DFT results

ZnPd₄Sr₂As₃ (P4̄m2, no. 115) by DFT (r2SCAN) → Im ε_inter at ħω = 0.5 eV 59, Im ε_inter at ħω = 0.75 eV 29, Im ε_inter at ħω = 1 eV 22, Im ε_inter at ħω = 1.25 eV 19, Im ε_inter at ħω = 1.5 eV 19, Im ε_inter at ħω = 2 eV 11
V₆Ge₂P (P6̄2m, no. 189) by DFT (r2SCAN) → Im ε_inter at ħω = 3 eV 17, Im ε_inter at ħω = 5 eV 8.2
Sn₂Ni₃Mg₂ (R3m, no. 160) by DFT (r2SCAN) → Im ε_inter at ħω = 3 eV 16, Im ε_inter at ħω = 5 eV 8.5
AuYSrSi₃ (Fmmm, no. 69) by DFT (r2SCAN) → Im ε_inter at ħω = 0.5 eV 19, Im ε_inter at ħω = 0.75 eV 15, Im ε_inter at ħω = 1 eV 11, Im ε_inter at ħω = 1.25 eV 7.1, Im ε_inter at ħω = 1.5 eV 11, Im ε_inter at ħω = 2 eV 17
Hf₈C₃N₃S₂ (P3̄m1, no. 164) by DFT (r2SCAN) → Im ε_inter at ħω = 0.5 eV 62, Im ε_inter at ħω = 0.75 eV 46, Im ε_inter at ħω = 1 eV 39, Im ε_inter at ħω = 1.25 eV 40, Im ε_inter at ħω = 1.5 eV 32, Im ε_inter at ħω = 2 eV 18
BiTl₈ (I4/mmm, no. 139) by DFT (r2SCAN) → Im ε_inter at ħω = 0.5 eV 116, Im ε_inter at ħω = 0.75 eV 63, Im ε_inter at ħω = 1 eV 48, Im ε_inter at ħω = 1.25 eV 35, Im ε_inter at ħω = 1.5 eV 27, Im ε_inter at ħω = 2 eV 19
CuPt₂Mg₃La₃ (P6̄2m, no. 189) by DFT (r2SCAN) → Im ε_inter at ħω = 3 eV 7.7, Im ε_inter at ħω = 5 eV 6.4
RuTm₂B₆ (Pbam, no. 55) by DFT (r2SCAN) → Im ε_inter at ħω = 3 eV 16, Im ε_inter at ħω = 5 eV 8.7
Pd₂₀La₃Ge₆ (Fm3̄m, no. 225) by DFT (r2SCAN) → Im ε_inter at ħω = 0.5 eV 75, Im ε_inter at ħω = 0.75 eV 30, Im ε_inter at ħω = 1 eV 29, Im ε_inter at ħω = 1.25 eV 31, Im ε_inter at ħω = 1.5 eV 23, Im ε_inter at ħω = 2 eV 14
Au₃SbTe (R3m, no. 160) by r²SCAN+rVV10 → Im ε_inter at ħω = 3 eV 14, Im ε_inter at ħω = 5 eV 8.7
MgMoNi6 (P4/mmm) by DFT (r2SCAN) → Im ε_inter at ħω = 3 eV 16, Im ε_inter at ħω = 5 eV 5.6
Co₂YSiC (Cmcm, no. 63) by DFT (r2SCAN) → Im ε_inter at ħω = 0.5 eV 29, Im ε_inter at ħω = 0.75 eV 18, Im ε_inter at ħω = 1 eV 27, Im ε_inter at ħω = 1.25 eV 25, Im ε_inter at ħω = 1.5 eV 19, Im ε_inter at ħω = 2 eV 23
Ga₂Pd₂Y (I4/mmm, no. 139) by DFT (r2SCAN) → Im ε_inter at ħω = 0.5 eV 70, Im ε_inter at ħω = 0.75 eV 41, Im ε_inter at ħω = 1 eV 31, Im ε_inter at ħω = 1.25 eV 22, Im ε_inter at ħω = 1.5 eV 16, Im ε_inter at ħω = 2 eV 8.4
Sn₃NiLa₂ (Pmm2, no. 25) by DFT (r2SCAN) → Im ε_inter at ħω = 3 eV 12, Im ε_inter at ħω = 5 eV 8.6
Ga₅Ag (P4/mmm, no. 123) by DFT (r2SCAN) → Im ε_inter at ħω = 0.5 eV 126, Im ε_inter at ħω = 0.75 eV 85, Im ε_inter at ħω = 1 eV 75, Im ε_inter at ħω = 1.25 eV 52, Im ε_inter at ħω = 1.5 eV 38, Im ε_inter at ħω = 2 eV 22
Zn₅Ca₂Ge₃ (Ibam, no. 72) by DFT (r2SCAN) → Im ε_inter at ħω = 0.5 eV 50, Im ε_inter at ħω = 0.75 eV 45, Im ε_inter at ħω = 1 eV 22, Im ε_inter at ħω = 1.25 eV 20, Im ε_inter at ħω = 1.5 eV 23, Im ε_inter at ħω = 2 eV 23
ZnIr₃Ru₂ (P4/mmm, no. 123) by DFT (r2SCAN) → Im ε_inter at ħω = 0.5 eV 138, Im ε_inter at ħω = 0.75 eV 112, Im ε_inter at ħω = 1 eV 70, Im ε_inter at ħω = 1.25 eV 57, Im ε_inter at ħω = 1.5 eV 47, Im ε_inter at ħω = 2 eV 32
AuAgTa (P4/nmm, no. 129) by DFT (r2SCAN) → Im ε_inter at ħω = 0.5 eV 37, Im ε_inter at ħω = 0.75 eV 60, Im ε_inter at ħω = 1 eV 51, Im ε_inter at ħω = 1.25 eV 39, Im ε_inter at ħω = 1.5 eV 36, Im ε_inter at ħω = 2 eV 15
ZnCu₃Ba₂Ge₄ (P4̄m2, no. 115) by DFT (r2SCAN) → Im ε_inter at ħω = 0.5 eV 54, Im ε_inter at ħω = 0.75 eV 30, Im ε_inter at ħω = 1 eV 23, Im ε_inter at ħω = 1.25 eV 17, Im ε_inter at ħω = 1.5 eV 13, Im ε_inter at ħω = 2 eV 8.6
GaInPd₂Ca (P4/nmm, no. 129) by DFT (r2SCAN) → Im ε_inter at ħω = 0.5 eV 88, Im ε_inter at ħω = 0.75 eV 54, Im ε_inter at ħω = 1 eV 32, Im ε_inter at ħω = 1.25 eV 23, Im ε_inter at ħω = 1.5 eV 16, Im ε_inter at ħω = 2 eV 9.3
Rh₂ErGe₂ (I4/mmm, no. 139) by DFT (r2SCAN) → Im ε_inter at ħω = 3 eV 9.5, Im ε_inter at ħω = 5 eV 7.9
Zn₁₆RhY₂ (R3m, no. 160) by DFT (r2SCAN) → Im ε_inter at ħω = 0.5 eV 133, Im ε_inter at ħω = 0.75 eV 71, Im ε_inter at ħω = 1 eV 49, Im ε_inter at ħω = 1.25 eV 33, Im ε_inter at ħω = 1.5 eV 25, Im ε_inter at ħω = 2 eV 18
AuNi₂Se₄ (P1̄, no. 2) by DFT (r2SCAN) → Im ε_inter at ħω = 0.5 eV 27, Im ε_inter at ħω = 0.75 eV 29, Im ε_inter at ħω = 1 eV 22, Im ε_inter at ħω = 1.25 eV 18, Im ε_inter at ħω = 1.5 eV 17, Im ε_inter at ħω = 2 eV 12
Hf2InN (R-3m) by DFT (r2SCAN) → Im ε_inter at ħω = 3 eV 15, Im ε_inter at ħω = 5 eV 5.7